Simulation summary

Mg5HfAg4 (P4/mmm, #123); PET-OMAD-S (machine-learned potential); cell volume (Z = 1) 183.6 Å³
Ba3AlO5 (Pnma, #62); DFT (r2SCAN); cell volume 618.1 Å³; number of atoms in the cell 36; volume per atom 17.17 Å³